DFT results

Formula; Symmetry; Case; Theory; Remark; E_form [eV per atom]
CuGaS2; Pca21; -; r²SCAN; -; -0.71
Zr2Al4C5 (zirconium aluminum carbide); #166; -; r²SCAN; -; -0.50
intermetallic Y11Pd4Zn9; #65; -; r²SCAN; -; -0.55
ZrTaAs (zirconium tantalum arsenide); #139; -; r²SCAN; -; -0.86
intermetallic Hf5Ag; #123; -; HSE06; -; 0.02
ZrMn2As2 (zirconium manganese arsenide); #139; -; MS-PBEl; doubtful: it includes the strain energy of another functional's geometry; -0.48
Na6Hf2O7 (sodium hafnium oxide); #2; -; r²SCAN; -; -2.54
InCrWO6 (indium chromium tungsten oxide); #163; -; r2SCAN+U; -; -2.18
intermetallic BaAgZn2; #166; -; PET-OMAD-S (machine-learned potential); -; -0.18
Bi3In4SbO8; #166; -; r²SCAN; -; -1.34
Sc3Hf2In3; Immm; -; r²SCAN; -; -0.35
Hf3FeRh2; P4/mmm; -; r²SCAN; -; -0.66
MgZr2Ge2 (magnesium zirconium germanide); #127; -; r²SCAN; -; -0.67
GaInPAs; Ima2; -; HSE06; -; -0.38
FeNi2CuN (iron nickel copper nitride); #123; -; r²SCAN; -; -0.04
ordered Zn0.5Hg0.5Se0.25Te0.75; #156; -; HSE06; -; -0.44
Y2RhSbO7; Imma; -; r²SCAN; -; -2.56
SnSCNF; #62; -; r2SCAN+rVV10; -; -0.65
Y2Rh4PtB4 (yttrium rhodium platinum boride); #69; -; r²SCAN; -; -0.77
BaPdSb (barium palladium antimonide); #187; -; AM05; -; -0.87
LuAlO3 (lutetium aluminum oxide); #11; -; r²SCAN; -; -3.56
YAcRb2Te3S; #6; -; PET-MAD-S 1.6 (machine-learned potential); -; -1.77
intermetallic WNi2Al; #123; -; RPA@r2SCAN; -; -0.23
ordered In0.5Al0.5Bi; #122; -; r2SCAN+rVV10; -; -0.01
Y4PdPtAl2; Pmm2; 1 + 1 superlattice; LDA; doubtful: it includes the strain energy of another functional's geometry; -0.71
Co8Cu; I4/mmm; -; TM; doubtful: it includes the strain energy of another functional's geometry; 0.05
NaLaNiCuAs2; P3m1; 1 + 1 superlattice; OFR2; -; -0.72
Ir3Ru2NiBa3Sb5As; #1; -; r²SCAN; -; -0.58
Nb4MoIr5; P4/mmm; -; r²SCAN; -; -0.53
Li5H4F; #12; -; r²SCAN; -; -1.00
CoZnSb2 (cobalt zinc antimonide); #164; -; r²SCAN; -; -0.04
SiTe2O8; P21; -; r2SCAN+rVV10; -; -1.45